Calculated properties

Task: estimate the r2SCAN with HSE06 band edges result for Al on Zn's site in Zn2TiO4 in P4322 (site 4a at 0 0.24 0) (remark: further charges may be stable).
Answer: trap level E_t − E_v (+1/0) 3.54 eV and trap depth E_c − E_t (+1/0) 0.62 eV

Task: estimate the r2SCAN+rVV10 shifted to the HSE06 gap result for FrKPo2 in P-6m2.
Answer: index of refraction at 589 nm for light polarized perpendicular to the c-axis 2.01 and n_c(589 nm) 3.01

Task: estimate the r²SCAN result for InRh5Y4 in P4/mmm, No. 123.
Answer: Y-4d N(E_F) per eV per Y atom 0.28, Rh-4d N(E_F) per eV per Rh atom 0.41, In-5s N(E_F) per eV per In atom 0.048 and In-5p N(E_F) per eV per In atom 0.30

Task: estimate the r2SCAN+U result for WCuSr2O6 in I4/mmm, No. 139.
Answer: E_above_hull 24 meV per atom and mass density 6.88 g/cm^3